Calculated properties

r²SCAN+rVV10 predicts that Cs2HgTeBr6 (space group Fm-3m) has a nearest neighbours (Te–Br) of 2.78 Å, a nearest neighbours (Hg–Br) of 2.92 Å and a nearest neighbours (Cs–Br) of 4.03 Å.